PW91 predicts that hexagonal diamond Si (P63/mmc) has a cell volume (4 atoms) of 81.73 Å³.